Formula, Symmetry, Method, Result
tetragonal CuAl₂ (copper dialuminide), I4/mmm, WC, volume of the unit cell 86.14 Å³; number of atoms in the cell 6
trigonal CuAgF₆, P312, vdW-DF2, unit-cell volume (Z = 1) 104.1 Å³
trigonal Zn₂MgN₂, P3̄m1, optB86b-vdW, volume of the conventional unit cell 55.00 Å³; number of formula units Z 1; volume per atom 11.00 Å³
NbWMn4, P-3m1, BLYP, conventional cell volume (12 atoms) 158.6 Å³